Calculated properties

When LaIn₂ in Imma is calculated with r2SCAN, the highest phonon frequency is 157 cm-1, the mean phonon frequency is 95 cm-1, the Debye temperature of the mean phonon frequency is 182 K, the widest phonon gap is 0 cm-1, the zero point energy is 17.7 meV/atom and the isochoric specific heat at 298 K is 0.199 J/(g K).
When Hf2ZrTe3S2Se in Cm is calculated with rVV10, the density of states within about 0.4 eV of the Fermi level is 0.230 states/eV per atom and the energy of mixing from Hf2ZrS5Se and Hf2ZrTe5Se in the Cm structure is 12.29 meV/atom.
When Zr₂CuAs₃ in P-4m2 is calculated with r2SCAN, the field gradient Vzz (Zr) is 4.50 ×10²¹ V/m², the field gradient's asymmetry (Zr) is 0.51, the quadrupole coupling size (Zr) is 19.2 MHz, the highest NQR line (Zr) is 5.49 MHz, the field gradient Vzz (Cu) is 5.52 ×10²¹ V/m² and the field gradient's asymmetry (Cu) is 0.00.
We ran r2SCAN+rVV10 on C₂₄H₂₄Cl₆Cu₂N₄O₈ in P-1 and found that its energy of formation is -0.30 eV per atom.
We ran r2SCAN+rVV10 on YMg₃AsP₂ in R-3m and found that its net moment is 0.00 μB per atom.
When IrV₂S₆ in P-1 is calculated with r2SCAN+rVV10, the layer ionisation energy is 6.09 eV, the layer electron affinity is 5.26 eV, the layer thickness between outermost nuclei is 3.22 Å, the layer spacing in the crystal is 5.94 Å and the shortest contact between layers is 3.43 Å.
When electrons in LaVO4 in P4/nbm is calculated with HSE06+SOC, the highest power factor over relaxation time (with a coefficient of at least 100 microvolt per K, 300 K) is 5.7 ×10¹⁰ W/(m K² s).
We ran r2SCAN on rhombohedral Gd2Fe17 in R-3m and found that its site moments (Gd) is -7.42 μB.
When phosphorus (P) in Im-3m is calculated with PET-OMat-S (machine-learned potential) (remark: doubtful: it includes the strain energy of another functional's geometry), the energy relative to the R-3m structure is 681.1 meV/atom.
When the (101) surface plane of Sc₂GeSe in I4₁/amd is calculated with r2SCAN, the work function is 3.70 eV.
When diffusion of interstitial Ta in bixbyite yttria (charge state +2, unpaired electrons: 3) is calculated with r2SCAN (remark: If the spin changes on the way, to 1 unpaired electrons, the barrier in r2SCAN could be as low as 2.12 eV; If the spin changes on the way, to 1 unpaired electrons, the barrier in HSE06 could be as low as 2.26 eV), the migration barrier (in all three dimensions) is 2.33 eV.
We ran r2SCAN+rVV10 on a-Te₇₈As₂₂ (remark: a learned potential made the glass) and found that its density is 5.54 g/cm³.
We ran r2SCAN on Sr₂Cu₃ZnSb₄ in P-4m2 and found that its wavelength (dip in reflectance) is 680 nm and its reflectance (dip in reflectance) is 38 %.
When ThPt4Ga6 in P-6m2 is calculated with r2SCAN, the energy of formation is -0.81 eV per atom.
When BiSc₂MoO₈ in Cmmm is calculated with r2SCAN (remark: has imaginary modes), the most imaginary phonon frequency is -498 cm-1.
We ran r2SCAN+SOC on FeCo₆Ni₅ in Immm and found that its spin magnetisation is 1.58 T.
We ran LDA on LuHBrI in P3m1 (remark: doubtful: it includes the strain energy of another functional's geometry) and found that its energy of formation is -1.61 eV per atom.
We ran r2SCAN on AgInGe2O6 in C2/c and found that its mean electron mass is 0.30 electron masses.
We ran r2SCAN on barium indate (Ba₂In₂O₅) in C2/c and found that its elastic constant (C11) is 197 GPa, its elastic constant (C12) is 81.8 GPa, its elastic constant (C13) is 66.7 GPa, its elastic constant (C22) is 149 GPa, its elastic constant (C23) is 73.2 GPa and its elastic constant (C33) is 176 GPa.
We ran r2SCAN on CoPd2S4 in Imma and found that its net moment is 0.00 μB per atom.
When Ga₂CrMoO₆ in C2/c (absolute temperature 600 K) is calculated with r2SCAN+U, the lattice thermal conductivity (a) is 8.8 W/(m K), the lattice thermal conductivity (b) is 11 W/(m K) and the lattice thermal conductivity (c) is 14 W/(m K).
We ran r2SCAN+rVV10 on orthorhombic Rb₂Se₃(010) grown on orthorhombic GeSe(001), lattice match 2 and found that its work of separation is 0.321 J/m², its shortest distance across is 2.73 Å and its interface dipole is -1.50 eV.
We ran r2SCAN-L on PdAl₂ in Fm-3m and found that its volume is 17.2 Å³ per atom.
When α-copper iodate is calculated with r2SCAN, the net moment is 0.00 μB per atom.